DFT results

- ZrWSe4 [P3m1]: rev-vdW-DF2 unit-cell volume (6 atoms) 136.6 Å³